compound	space group	functional	result
In₂S₂Te	I4₁md, No. 109	r2SCAN0	conventional cell volume (Z = 4) 634.2 Å³
BaRhSi3	Fmm2	r²SCAN	unit-cell volume 387.7 Å³; number of atoms in the cell 20
Cd2Ge2P3As	C2	GGA-PBEsol	conventional cell volume 365.4 Å³; number of formula units Z 2
MnGaAl₃	Imma, No. 74	PET-OMat-S (machine-learned potential)	unit cell volume 312.7 Å³; number of atoms in the cell 20; volume per atom 15.63 Å³